Calculated properties

We ran PBEsol on MgSnSe2 (P4/nmm) and found that its unit cell volume (Z = 4) is 378.4 Å³ and its volume per atom is 23.65 Å³.
When CaPb2SnS4 (P2/m) is calculated with PBEsol, the volume of the conventional unit cell (8 atoms) is 196.0 Å³ and the volume per atom is 24.50 Å³.
When NbAg3 (Fm-3m) is calculated with PBEsol, the unit cell volume (Z = 4) is 268.4 Å³ and the volume per atom is 16.78 Å³.
We ran r2SCAN+rVV10 on Ag2ScGaF12 (P-1) and found that its unit cell volume (16 atoms) is 205.4 Å³ and its volume per atom is 12.84 Å³.
We ran WC on Ag2CuAl3 (P3m1) and found that its unit-cell volume is 92.27 Å³, its number of formula units Z is 1 and its volume per atom is 15.38 Å³.
We ran PBE on Cd4TeSSe2 (Cm) and found that its conventional cell volume is 486.0 Å³ and its number of atoms in the cell is 16.
When CaMgAl2O5 (Cm) is calculated with PBEsol, the volume of the unit cell is 382.2 Å³ and the number of atoms in the cell is 36.
We ran PBEsol on Rb3NbO8 (I-42m) and found that its conventional cell volume (24 atoms) is 395.9 Å³.
We ran r2SCAN+rVV10 on NaBaCa (P4/nmm) and found that its unit cell volume is 290.4 Å³ and its number of atoms in the cell is 6.
We ran r²SCAN on Ba5B29O4 (P2_1/c) and found that its cell volume V (Z = 4) is 1636 Å³.
We ran PBE+U on Rb3CoO3 (P2_1/c) and found that its unit-cell volume (Z = 4) is 581.0 Å³.
When In2TiF6 (C2/m) is calculated with optB88-vdW (remark: doubtful: it relaxed to a cell whose proportions differ from the given one's by over 8%), the volume of the unit cell (Z = 2) is 312.7 Å³.
We ran r2SCAN+rVV10 on Rb2Hf3O7 (P2/m) and found that its cell volume V is 199.9 Å³ and its number of atoms in the cell is 12.
When BaW2O4(AsO4)2 (P2_1/c) is calculated with r²SCAN, the volume of the unit cell is 497.1 Å³ and the number of atoms in the cell is 34.
We ran r²SCAN on double perovskite NaLa2IrO6 and found that its volume of the unit cell (20 atoms) is 267.2 Å³.
When InI (Cmcm) is calculated with vdW-DF-cx, the unit cell volume is 281.8 Å³ and the number of atoms in the cell is 8.
When TaNbN2 (Pmm2) is calculated with LDA, the cell volume V is 41.86 Å³ and the number of formula units Z is 1.
We ran r2SCAN+rVV10 on LuYO2I2 (Pmma) and found that its conventional cell volume (12 atoms) is 276.8 Å³.
We ran GFN1-xTB (tight binding) on InGa2Al3As5P (Cm) and found that its cell volume V (24 atoms) is 547.7 Å³.
We ran PBEsol on KFeHf2O6 (Amm2) (remark: not the ground state) and found that its volume of the conventional unit cell (Z = 2) is 273.9 Å³.
When Zr3Pd3ZnIn2 (Amm2) is calculated with r²SCAN, the conventional cell volume is 336.8 Å³, the number of formula units Z is 2 and the volume per atom is 18.71 Å³.
We ran HSE06 on RbBaSrYTi4O12 (P2/c) and found that its conventional cell volume (40 atoms) is 647.2 Å³.
When LiTaN2 (I-42d) is calculated with PET-MAD-S 1.6 (machine-learned potential), the unit cell volume is 210.3 Å³ and the number of atoms in the cell is 16.
We ran r²SCAN on W2CoPd2Si4 (P3m1) and found that its cell volume (Z = 1) is 135.9 Å³.
We ran PET-MAD-S 1.6 (machine-learned potential) on Sr2TeSe (P4/mmm) and found that its unit cell volume is 122.9 Å³ and its number of atoms in the cell is 4.
We ran PBEsol on SrS2 (I4/mcm) and found that its volume of the unit cell is 276.4 Å³ and its number of formula units Z is 4.
When IrRhNiAl3 (P4mm) is calculated with LDA, the unit-cell volume (6 atoms) is 75.09 Å³.
We ran HISS on InGa4Bi5 (I-4m2) and found that its conventional cell volume is 650.3 Å³ and its number of formula units Z is 2.
We ran r2SCAN+rVV10 on LaLuO2Te (I4mm) and found that its cell volume is 199.3 Å³, its number of formula units Z is 2 and its volume per atom is 19.93 Å³.
When Pb7O4(BO3)Br3 (C2/c) is calculated with r2SCANh, the unit-cell volume is 3128 Å³ and the number of atoms in the cell is 144.
When TiCoPtAl (I-4m2) is calculated with HSE06, the cell volume is 107.8 Å³, the number of atoms in the cell is 8 and the volume per atom is 13.47 Å³.
When zinc-blende GaN (F-43m) is calculated with SevenNet-0 (machine-learned potential), the volume of the conventional unit cell is 93.93 Å³, the number of formula units Z is 4 and the volume per atom is 11.74 Å³.